Calculated properties

formula, symmetry, method, net magnetic moment [μB/formula unit]
HgMoO4, I41/a, r2SCAN+D4, 0.00
orthorhombic La1 O4 Sr1 Ti1, "Cmcm, orthorhombic", DFT-r2SCAN, 0.00